First-principles data

At the PBEsol level, tetragonal Zr2Fe shows a frequency of the lowest Γ-point optical mode (negative values denote imaginary frequencies) of 71.50 1/cm.

According to r2SCAN, VNbO4 in Cmmm (spins alternating (010) planes) has a computed band gap of 0.00 eV.

At the r2SCAN, from the Fermi surface level, hexagonal PaPtP in P63/mmc, no. 194 shows an average Drude plasma frequency of 1.72 eV.

At the r2SCAN+rVV10 level, AgBaLaTe3 in Cmcm shows a density ρ of 6.21 g/cm³, a signed distance to the hull of all other phases (positive above) of -36 meV per atom and a cohesive energy (E_coh) of 4.42 eV atom⁻¹.

According to PBEsol, tetragonal RaIn2Ga2 in I4/mmm, no. 139 has an Allen–Dynes logarithmic average frequency of 10.3 meV and a product λ⟨ω²⟩ of EPC constant and mean square phonon frequency of 42 meV².

At the HSE06 level, CrSI in P42/mmc shows a computed band gap of 0.92 eV.

At the r2SCAN+rVV10 level, tetragonal TeBr2Cl2 in I-42m, no. 121 shows a density ρ of 3.77 g/cm³, a signed distance to the hull of all other phases (positive above) of 6 meV per atom and a cohesive energy (E_coh) of 2.21 eV atom⁻¹.

According to PBEsol, the (010) face of monoclinic SrLaPd4As4 in C2/m, no. 12 (4.3 Å film) has a mean NN distance of 2.558 angstrom, a slab thickness between the outermost nuclei of 2.643 angstrom and a shortest interatomic distance of 2.448 angstrom.

At the r2SCAN+rVV10, from the optical spectrum level, BiNbSe2 in P-6m2 shows an ωp,intra of 4.83 eV.

According to PBE, BiGaO3 in Pcca has an enthalpy of formation of -1.51 eV atom⁻¹.

According to r2SCAN, C2HN3 in Cmc21 has a volume of 5.8 A^3/atom.

According to r2SCAN+rVV10, RbNiO2 in I-42d has an enthalpy of formation of -1.29 eV atom⁻¹.

At the PBE level, Li2CuP in P63/mmc shows an enthalpy of formation of -0.58 eV atom⁻¹.

According to PBEsol, rhombohedral InScN2 in R3m, no. 160 has a Hill-averaged shear modulus GH of 45.95 GPa, a Young's modulus (Voigt–Reuss–Hill average) of 124.4 GPa, an elastic stiffness constant C11 of 229.7 GPa, an elastic stiffness constant C12 of 113.3 GPa and an elastic stiffness constant C13 of 90.27 GPa.

At the r2SCAN level, orthorhombic Y2Ga3Ge in Pmm2, no. 25 shows a computed band gap of 0.00 eV.

At the r2SCAN level, orthorhombic NaBi3O4Br2 in Amm2, no. 38 shows a volume of 19.7 A^3/atom.